* Ra₂YPaO₆ (radium yttrium protactinium oxide) [Fm3̄m, #225]: r2SCAN unit cell volume 696.4 Å³, number of formula units Z 4, volume per atom 17.41 Å³
* Pt₆GeSi₂ [Fmmm, #69]: r2SCAN unit cell volume (36 atoms) 570.6 Å³
* CdAu2Zn [P4/mmm]: rMS-RPBEl unit cell volume 68.77 Å³, number of formula units Z 1
* Sc-Tl compound Sc₂Tl [P6₃/mmc, #194]: PBE unit cell volume (6 atoms) 140.5 Å³, volume per atom 23.41 Å³